{"formula": "NbPt2Al", "sg": "P4/mmm", "xc": "PBEsol", "lowest optical phonon at the zone centre (negative if imaginary) [cm⁻¹]": 86.42, "resistivity from phonons at 300 K (in the basal plane) [μΩ cm]": 19.08, "resistivity from phonons at 300 K (along c) [μΩ cm]": 26.88, "electron-phonon coupling constant λ": 0.719, "electrons' mean free path at 300 K [nm]": 6.666}
{"formula": "gamma-brass Ir2Zn11", "xc": "r2SCAN", "mean Bader basin volume (Ir) [Å³]": 19.9, "mean Bader basin volume (Zn) [Å³]": 13.0}
{"formula": "Ra2SeF2", "sg": "I4/mmm", "xc": "PBEsol", "remark": "without LO-TO splitting", "highest zone-center phonon [cm-1]": 258}
{"formula": "Ni2 Ta3", "sg": "I4/mmm, tetragonal", "xc": "HSE06", "remark": "doubtful: it includes the strain energy of another functional's geometry", "formation energy [eV/atom]": -0.16}
{"formula": "Au2 O4 Zn1", "sg": "I41/amd, tetragonal", "xc": "r2SCAN", "energy above hull [meV/atom]": 91, "cohesive energy [eV/atom]": 3.33, "density [g/cm³]": 8.76, "formation energy with spin-orbit coupling [eV/atom]": -0.546}
{"formula": "La1 Mg1 Ni2 P2", "sg": "P-3m1, trigonal", "xc": "PBEsol+DMFT", "largest lasting moment of a d shell in the paramagnet [μB]": 0.063, "largest instantaneous moment of a d shell [μB]": 0.950, "mass enhancement of the quasiparticles": 1.219}
{"formula": "Ba1 Cu2 Ge1 S4", "sg": "P3121, trigonal", "case": "T/K = 300", "xc": "r2SCAN", "lattice thermal conductivity [W/(m K)]": 1.8, "isotopically pure lattice thermal conductivity [W/(m K)]": 1.8, "lattice thermal conductivity in 100 nm grains [W/(m K)]": 1.1, "lattice thermal diffusivity [mm²/s]": 1.0, "isochoric heat capacity [MJ/(m³ K)]": 1.76, "heat capacity weighted anharmonic linewidth percent of frequency": 4.6}
{"formula": "Li2 Mg2 N1 O9 P3", "sg": "P213, cubic", "case": "sulfur incorporated on the oxygen sublattice (S_O), Wyckoff 12b, (x, y, z) = (0.01, 0.89, 0.21)", "xc": "DD-RSH-CAM", "transition level above valence band (+1/0) [eV]": 3.29, "transition level below conduction band (+1/0) [eV]": 6.86}
{"formula": "Ba1 Li2 Mn1 O8 V2", "sg": "P-3, trigonal", "xc": "HSE06", "computed least direct gap [eV]": 3.73}
{"formula": "Dy1 Ga1 Mn1", "sg": "P-62m, hexagonal", "xc": "r2SCAN", "remark": "4f moments left out", "log moment slope with log volume": 0.45, "hydrostatic bulk modulus [GPa]": 74.9}
{"formula": "calcium hexaborate", "sg": "P21/c, monoclinic", "xc": "r2SCAN", "electronic permittivity": 2.56, "ionic permittivity": 2.95, "refractive index": 1.60, "birefringence": 0.046, "reflectance below the gap": 0.053, "electronic polarisability [Å³ per formula unit]": 14.2}
{"formula": "Ag2 Cd1 O4", "sg": "I41/a, tetragonal", "case": "T/K = 300", "xc": "r2SCAN", "cubic forces at classical thermal displacements percent of harmonic": 15, "four phonon percent of heat carrying phonons scattering": 9, "tunnelling percent of conductivity": 5}